Calculated properties

compound & symmetry & theory & colour CIELAB (L*) & colour CIELAB (a*) & colour CIELAB (b*) & colour CIELAB (C*) \\
\hline
Nb$_{4}$Ta$_{5}$W & P4/mmm, no. 123 & DFT (r2SCAN) & 74 & 3 & -2 & 4 \\
Ag$_{3}$Mg$_{2}$Y & P4/mmm, no. 123 & DFT (r2SCAN) & 85 & -2 & 12 & 12 \\
Pt$_{6}$TaZn & P4/mmm, no. 123 & DFT (r2SCAN) & 81 & 0.00 & -6 & 6 \\
BiGa$_{3}$In$_{3}$ & R-3, no. 148 & DFT (r2SCAN) & 93 & 0.00 & 0.00 & 0.00 \\